Simulation summary

compound; symmetry; case; functional; remark; result; measured
GaBPSb; P3m1; -; PET-MAD-S 1.6 (machine-learned potential); without LO-TO splitting; highest zone-center phonon frequency 671 cm-1; -
CaRhH₇ (calcium rhodium hydride); Imm2; -; r²SCAN; -; "density 2.78 g/cm³; energy above competing phases 46 meV/atom; cohesive energy 2.98 eV/atom"; -
HfNbC₂ (hafnium niobium carbide); P6̄m2; -; PET-OMAD-S (machine-learned potential); -; "shear modulus (Hill average) 68.20 GPa; Young's modulus (Hill average) 186.4 GPa; elastic constant C11 407.0 GPa; elastic constant C12 121.6 GPa; elastic constant C13 118.3 GPa; elastic constant C33 594.3 GPa"; -
ordered Ge₀.₅Si₀.₅S₂; I222; -; r²SCAN+rVV10; -; volume 25.1 Å³/atom; -
Ba-Zn-Bi compound BaZn₂Bi₂; I4/mmm; -; r²SCAN; -; net magnetic moment 0.00 μB/atom; -
K₂Ni₂(SeO₃)₃; R3m; -; r²SCAN+U; -; "largest atomic moment 1.71 μB; magnetisation 0.00 T; lead of parallel spins over the best other order -6 meV per magnetic atom"; -
Li₄Zn₄As₃P; P4̄3m; -; GGA-PBEsol; doubtful; "mean electronic relative permittivity 11.79; long-wavelength refractive index (mean over directions) 3.433"; -
Ti-Nb-Al compound TiNbAl₂; I4/mmm; -; r²SCAN; -; phonon-limited resistivity at 300 K 20.9 μΩ cm; -
Dy-Pd-Ga compound DyPdGa; Pnma; -; r²SCAN, quasi-harmonic to first order; -; "mean linear thermal expansion at 300 K by r2SCAN 13.1 10⁻⁶/K; mean linear thermal expansion from 300 to 1000 K by r2SCAN 13.5 10⁻⁶/K; mean Grüneisen parameter at 300 K by r2SCAN 1.91; thermal pressure coefficient at 300 K by r2SCAN 4.00 MPa/K"; -
LaCuOSe; P4/nmm; neutral Cu interstitial, 32-atom cell, from the pure elements; GGA-PBE; -; formation energy 2.62 eV; -
rock-salt NaCl; Fm3̄m; -; r²SCAN; -; calculated band gap 5.98 eV; band gap = 8.6 eV (298 K)
CuZnN; F-43m; -; GGA-PBEsol; -; formation energy 0.46 eV/atom; -
A15 Mo₃Ge; Pm3̄n; -; GGA-PBEsol; -; "density 10.10 g/cm³; mean distance to the nearest neighbour 2.528 Å; lattice constant a 4.912 Å; mean distance from Ge to its 12 nearest neighbours 2.746 Å"; density = 9.7 g/cm³ (cubic), a = 4.93 Å (cubic)
NiMn₂VO₆ (nickel manganese vanadium oxide); P1̄; -; r²SCAN+rVV10; -; "largest atomic moment 3.85 μB; magnetisation 0.00 T; lead of parallel spins over the best other order -50 meV per magnetic atom"; -
AgMgO₂ (silver magnesium oxide); I4/mcm; -; r²SCAN; -; "largest altermagnetic splitting 0.03 eV; mean altermagnetic splitting 0.007 eV; lead of the best altermagnetic order over the best other 7.0 meV per magnetic atom"; -
SrNiPd₄Sb₃ (strontium nickel palladium antimonide); Cmcm; -; r²SCAN; -; volume 20.5 Å³/atom; -
BeMnSiO₄; I4̄; double counting: following, kelvin: 600; PBEsol+DMFT at 600 K; -; "magnetic ions' share of the states at the poorer edge of the gap by DMFT, taken as 0 if there is no gap or a wide band sets it 0.0 %; mean lasting moment of the Mn atoms by DMFT 4.9 μB"; -
LiYS₂ (lithium yttrium sulfide); R3̄m; with the lattice vectors of LiYSe₂; r²SCAN+rVV10; -; mean electron effective mass 0.57 m_e; -
zinc-blende BP; -; (110) facet, slab thickness = 9.6 Å; GGA-PBEsol; -; surface energy 2.20 J/m2; -
Dy₂OS₂; Pnma; temperature: 300, grain: 5; Boltzmann equation in r²SCAN; -; "mean lattice thermal conductivity at 300 K by the Boltzmann equation in r2SCAN 4.36 W/(m K); lattice thermal conductivity in its worst direction at 300 K by the Boltzmann equation in r2SCAN 2.31 W/(m K); ratio of the best direction's lattice thermal conductivity to the worst's at 300 K by the Boltzmann equation in r2SCAN 3.03; mean width of the phonons, as a share of their frequency, at 300 K by the Boltzmann equation in r2SCAN 1.5 %; share of the lattice thermal conductivity that is tunnelling between modes at 300 K by the Boltzmann equation in r2SCAN 3 %; mean lattice thermal conductivity in grains of 5 nm at 300 K by the Boltzmann equation in r2SCAN 1.02 W/(m K)"; -
Cr2O3F; Pmc21; -; r²SCAN+U; -; "density 4.41 g/cm³; energy above competing phases 52 meV/atom; states at Fermi level 0.06 per eV per atom"; -
ScCoB₂ (scandium cobalt boride); Pnma; -; r²SCAN, at 300 K with vibrations; -; volume at 300 K with vibrations by r2SCAN 10.13 Å³ per atom; -
ordered Zn₀.₅Cd₀.₅Te; P4̄m2; -; Stillinger-Weber (force field); -; energy of mixing from CdTe and ZnTe in the F-43m structure 10.39 meV/atom; -
Bi₂SSe₂; -; 2D sheet, bilayer, parallel stacking, Se over Bi; PET-OMat-S+D3(BJ) (machine-learned potential); -; binding energy of the two layers 0.318 J/m²; -